Simulation summary

Within PBEsol, SrPdFeAs2 [F222] is found to have a net magnetic moment per f.u. of 0.00 μB.
Within r2SCAN, NaSrPaZrO6 [P21] is found to have a total spin moment per formula unit of 0.00 μB.